- Ti-Fe-Al compound TiFe5Al4 in P4/mmm, no. 123: r2SCAN unscreened plasma frequency 2.77 eV, RMS Fermi velocity 2.72 ×10⁵ m/s, ρ0 × λ 18.7 ×10⁻¹⁶ Ω m², ωp,min 1.27 eV, ωp,max 3.27 eV, electrical resistivity times electron mean free path (ρ·λ) for transport along the best axis 13.6 ×10⁻¹⁶ Ω m²
- La3P2Te in P-3m1: r²SCAN+rVV10 average Bader charge of La 1.64 e, average Bader charge of P -1.81 e, average Bader charge of Te -1.30 e
- AgTeO3 in P21/m, no. 11, N at the O position: the study of a defect (r²SCAN, against HSE06's band edges) energy of formation of the defect with the Fermi energy at the gap centre, in the growth limit that favours it 4.08 eV
- AgScW2O8 in C2/c: r2SCAN √⟨u²⟩ per Cartesian component for Ag at 0 K 0.043 Å, √⟨u²⟩ per Cartesian component for Sc at 0 K 0.042 Å, √⟨u²⟩ per Cartesian component for W at 0 K 0.028 Å, √⟨u²⟩ per Cartesian component for O at 0 K 0.056 Å
- ruthenium silicide Ru3Si in P4/mmm, no. 123, (001) face, top layer a half-occupied layer of Si, then Ru: r2SCAN surface energy γ 2.52 J/m²
- amorphous Si65N25H10 at 2.243 g/cm³: r²SCAN+rVV10 (remark: a learned potential made the glass) E-modulus 116.434 GPa, mean coordination number 3.679, mean bond length 2.097 Å, formation energy E_f -0.283 eV per atom, pressure -3.298 GPa
- Ca-Co-Rh-Sn compound Ca2CoRhSn4 in Amm2, no. 38: r2SCAN compression modulus 64 GPa
- Rh3InSnSe2 in R-3m: r2SCAN volume-specific absorption cross-section σ_abs/V of a small sphere in H₂O (400–700 nm) 14 μm²/μm³, volume-specific absorption cross-section σ_abs/V of a small sphere in H₂O (700–1350 nm) 3.8 μm²/μm³
- Nb-Mo-Zn-Ga compound NbMoZn4Ga2 in P4/mmm, no. 123: r2SCAN mean atomic volume 14.6 Å³ per atom
- Mn-Fe-Co-Ni compound Mn2FeCo4Ni5 in Pmm2, no. 25, +3% biaxial strain parallel to (001): MACE-MPA-0 (machine-learned potential) elastic strain energy 12.12 meV/atom, average in-plane normal stress (+ tensile, − compressive) 5.158 GPa
- ZrPd6Au in P4/mmm: r2SCAN shear modulus G 58 GPa, E-modulus 157 GPa
- La2Br5 in P21/m, at 600 K: r²SCAN+rVV10 phonon frequency below which 50% of the heat is carried 29 cm-1, phonon frequency below which 90% of the heat is carried 81 cm-1